Within r²SCAN+rVV10, Al1 C1 Mg1 [R-3m] is found to have a ρλ along the worst axis of 79.7 ×10⁻¹⁶ Ω m².
amorphous (Ta₂O₅)₀.₄₂₉(TiO₂)₀.₅₇₁ was studied in r²SCAN+rVV10 (remark: a learned potential made the glass), where its harmonic phonon specific heat at 500 K equals 0.438 J g⁻¹ K⁻¹ and its harmonic phonon specific heat at 600 K equals 0.455 J g⁻¹ K⁻¹.
Ba2 Bi3 Pd4 Sb1 [P-4m2] was studied in r²SCAN+rVV10, where its perceptual lightness L* equals 69, its a* value equals 18, its b* (CIELAB color) equals 8 and its CIELAB chroma C* equals 19.
Within HSE, Cd1 Mg3 N2 O1 [P4/mmm] is found to have a theoretical smallest valence-to-conduction band gap at the same k-point of 0.454 eV, a G_H of 61.48 GPa, an E_VRH of 158.4 GPa, a single-crystal elastic constant C11 of 269.3 GPa, a single-crystal elastic constant C12 of 13.68 GPa and a single-crystal elastic constant C13 of 61.31 GPa.
the (001) Ba7 Se5 Te1 surface [Cmcm] (half a layer of BaTe termination above Ba) was studied in r²SCAN+rVV10, where its workfunction equals 2.37 eV.
BaHoCuTe3 [Cmcm] was studied in r²SCAN+rVV10, where its electron band mass equals 0.48 m0.
YTiSb [I4/mmm] was studied in r²SCAN, where its ρλ along the worst axis equals 48.7 ×10⁻¹⁶ Ω m².
Within r²SCAN, Ni1 S4 Zr2 [Cm] (at 600 K) is found to have a 50% thermal conductivity accumulation frequency of 52 cm-1 and a 90% thermal conductivity accumulation frequency of 109 cm-1.
Ni5 Pt4 [I4/mmm] was studied in r²SCAN (remark: metallic, and in good metals electrons carry most of the heat), where its K/G equals 2.76, its longitudinal speed of sound equals 4.62 km s⁻¹, its transverse acoustic velocity equals 2.28 km s⁻¹, its Debye velocity equals 2.56 km s⁻¹, its Debye temperature equals 325 K and its minimal lattice thermal conductivity (k_min) equals 0.93 W/m·K.
Within DD-RSH-CAM, a H interstitial in Al1 Ga3 P4 [P-43m] is found to have a (+1/-1) charge transition level above the VBM of 1.39 eV and a (+1/-1) charge transition level below the CBM of 0.99 eV.
Within r²SCAN+rVV10 with HSE06 band edges, CaO(100) (Fm-3m) with a Ta₄N₅(001) (I4/m) overlayer (remark: this method failed a lab check: a barrier's change between two metals on one substrate) is found to have a Φ_Bn of 1.20 eV and a Φ_Bp of 4.11 eV.
Ba1 Cu4 Sr3 [P3m1] was studied in r²SCAN+rVV10, where its ρλ along the worst axis equals 26.9 ×10⁻¹⁶ Ω m².